Computed values

trigonal LiCeMg2Ge2 (space group P-3m1, #164) / r²SCAN / net magnetic moment: 0.00 μB per formula unit
Os2Fe4GaSn (space group Amm2) / LDA (remark: another spin order may be lower) / magnetic moment: 8.88 μB per formula unit
cubic CoNiBe2 (space group Fm-3m, #225) / r²SCAN / total spin moment: 0.00 μB/formula unit
tetragonal Ba2FeTaO6 (space group P4/mmm, #123) / PBE (remark: not the ground state) / magnetic moment: 4.22 μB per formula unit
orthorhombic TiAuGa (space group Cmcm, #63) / r²SCAN / net moment: 0.00 μB/formula unit
Hf2Co4Ga3 (space group C2/m) / HSE06 (remark: other calculations of this phase find no net moment) / total magnetic moment per formula unit: 5.05 μB
FeAlSn (space group I4mm) / r²SCAN / magnetic moment per formula unit: 0.00 μB
cubic LiNi2O4 (space group P4332, #212) / r2SCAN+U / magnetic moment per formula unit: 0.00 μB